Task: estimate the dielectric-dependent PBE0 result for the GaN/a-Lu<sub>2</sub>O<sub>3</sub> interface (remark: a learned potential made the glass).
Answer: theoretical insulator gap 5.494 eV